crystal, symmetry, functional, result
Sc12V8C19, R-3m, LDA, unit cell volume (hexagonal axes) 1265 Å³; number of atoms in the cell 117
cubic Mg₃CdS₄, Pm-3m, LDA, unit-cell volume 140.4 Å³; number of formula units Z 1
Sr5Si2P, I4/mcm, r2SCAN+rVV10, unit-cell volume (Z = 4) 976.0 Å³
rhombohedral GaAl₆P₇, R3m, GGA-PBEsol, "cell volume V (hexagonal axes, 42 atoms) 857.6 Å³"
hexagonal Li₂NiN, P6/mmm, r2SCAN+rVV10, volume of the conventional unit cell (Z = 1) 42.32 Å³; volume per atom 10.58 Å³
TiSnS4, P21/c, r2SCAN+SOC, unit cell volume 232.8 Å³; number of formula units Z 2
InPb2N, P63/mmc, MACE-MPA-0 (machine-learned potential), cell volume 195.4 Å³; number of atoms in the cell 8; volume per atom 24.42 Å³
cubic Cs₂LiCo(CN)₆, Fm-3m, r2SCAN+rVV10, cell volume (Z = 4) 1117 Å³
Rb2MnBr4, I4/mmm, r2SCAN+U, volume of the unit cell 489.7 Å³; number of atoms in the cell 14
tetragonal Sn₃Sb, I-42d, rMS-RPBEl, unit cell volume 444.7 Å³; number of formula units Z 4
Na2AgCrO3, P-1, PBE+U, unit cell volume (Z = 2) 187.2 Å³
NbNiAl, F-43m, GGA-PBE, conventional cell volume (12 atoms) 192.8 Å³